First-principles data

ordered Cs0.75K0.25H (Cmmm) was studied in OFR2, where its volume of the conventional unit cell equals 456.8 Å³ and its number of atoms in the cell equals 16.

InAg2Au (F222) was studied in HISS (remark: doubtful: it relaxed to a cell whose proportions differ from the given one's by over 8%), where its volume of the conventional unit cell equals 294.9 Å³, its number of formula units Z equals 4 and its volume per atom equals 18.43 Å³.

Al2Co3Mo (P4/mmm) was studied in MACE-MPA-0 (machine-learned potential), where its volume of the conventional unit cell equals 72.34 Å³, its number of atoms in the cell equals 6 and its volume per atom equals 12.06 Å³.

CoFeSi4 (Cmce) was studied in r2SCAN, where its volume of the conventional unit cell equals 600.5 Å³, its number of formula units Z equals 8 and its volume per atom equals 12.51 Å³.

AlCu (P-6m2) was studied in BLYP, where its volume of the conventional unit cell equals 28.73 Å³, its number of formula units Z equals 1 and its volume per atom equals 14.36 Å³.

Within PET-MAD-S 1.6+D3(BJ) (machine-learned potential), cubic double perovskite cesium silver indium bromide is found to have a volume of the conventional unit cell (Z = 4) of 1321 Å³.

TlNaBr4 (P212121) was studied in r2SCAN+rVV10, where its volume of the conventional unit cell (Z = 4) equals 757.0 Å³ and its volume per atom equals 31.54 Å³.

Within HSE06, HgTe (mercury telluride) (F-43m) is found to have a volume of the conventional unit cell of 283.5 Å³ and a number of atoms in the cell of 8.

Within LDA, ScLa3O6 (Cm) is found to have a volume of the conventional unit cell (Z = 2) of 294.9 Å³.

Within HISS, AlZnIr2 (I4/mmm) is found to have a volume of the conventional unit cell (8 atoms) of 106.0 Å³.

Within r2SCAN, BiRhSr (P21/m) is found to have a volume of the conventional unit cell (Z = 2) of 180.8 Å³.

Ba2SrNa (Pmmm) was studied in HSE06 (remark: doubtful: it relaxed to a cell whose proportions differ from the given one's by over 8%), where its volume of the conventional unit cell equals 234.2 Å³, its number of atoms in the cell equals 4 and its volume per atom equals 58.54 Å³.

IrY2LuI3 (P21/m) was studied in r2SCAN+rVV10, where its volume of the conventional unit cell equals 439.5 Å³ and its number of formula units Z equals 2.

Within r2SCAN, AlCo2Fe2 (R-3m) is found to have a volume of the conventional unit cell (hexagonal axes, Z = 6) of 344.1 Å³.

Within PBEsol, BaHgF4 (R-3m) is found to have a volume of the conventional unit cell (hexagonal axes, Z = 3) of 303.6 Å³ and a volume per atom of 16.87 Å³.

Within LDA, Cr2K3P3S12 (P21/c) (remark: it relaxed far from the starting structure) is found to have a volume of the conventional unit cell (Z = 4) of 1896 Å³.